Calculated properties

formula	symmetry	case	theory	remark	result
orthorhombic BeCuCsS2	Cmme, orthorhombic	-	r2SCAN	-	electron mass parallel to the c-axis 0.56 m₀; electron m* (∥ b) 0.56 m₀; conduction-band effective mass along a 0.57 m₀
silicon(110) with a hafnium monosilicide overlayer, with interfacial Ge	-	-	r²SCAN with HSE06 band edges	this method failed its lab check	electron injection barrier 0.35 eV; hole injection barrier 0.77 eV
monoclinic RbCeO5As	C2/c, monoclinic	-	r2SCAN	-	m_h* along c 0.68 m₀; effective mass of holes normal to the (100) plane 33 m₀
tetragonal NbHfN	P4/nmm, tetragonal	-	r2SCAN	-	resistivity–mean free path product along the worst axis 12.8 ×10⁻¹⁶ Ω m²
monoclinic Co2Ca5N6	C2/c, monoclinic	-	r2SCAN	-	slope of E_g versus pressure -10.4 meV/GPa; theoretical band gap volume deformation potential 1.00 eV; d(log moment)/d(log volume) 0.41; modulus of hydrostatic compression 96.3 GPa
monoclinic ScCa2SbO6	P21/c, monoclinic	Fe at the Sc position (Fe_Sc)	r²SCAN with HSE06 band edges	further charges may be stable	unpaired electron count at charge +2 3; unpaired electron count at charge +1 4; unpaired electron count at charge 0 5; unpaired electron count at charge -1 4; unpaired electron count at charge -3 4
orthorhombic SnNi2La	Pmma, orthorhombic	-	r2SCAN	-	absorption cross section per unit volume of a small sphere in water from 400 to 700 nm 19 μm²/μm³; absorption cross section per unit volume of a small sphere in water from 700 to 1350 nm 6.4 μm²/μm³
orthorhombic ordered Cs0.25Rb0.5Li0.25Br	Cmcm, orthorhombic	-	r²SCAN + SOC	-	valence-band spin splitting 0.00 meV; linear-in-k valence-band spin-splitting parameter 0.00 eV Å; conduction-band spin splitting 0.00 meV; conduction-band spin-splitting constant α 0.00 eV Å
tetragonal Ir2HfTiY	I-4m2, tetragonal	-	PET-OMat-S (machine-learned potential)	without LO-TO splitting	top zone-centre optical mode 254 cm^-1
monoclinic CrGa2InS6	C2/c, monoclinic	-	r2SCAN	-	θ_CW 56 K
sodium arsenide (0001) grown on cubic cadmium sulfide (111)A	-	-	r²SCAN+rVV10 with HSE06 band edges	-	E_v(film) - E_v(substrate) 1.31 eV; E_c(film) - E_c(substrate) -0.0808 eV
tetragonal NiRu2Sc3(110) surface	P4/mmm, tetragonal	9.0 Å film	r2SCAN	-	γ_surf 2.00 J/m2